- Hf5Mn4Cu (No. 123): PBEsol+DMFT γel 43.65 mJ/(mol K²)
- Pt5Pd (P4/mmm): PBEsol+DMFT γel 25.650 mJ/(mol K²)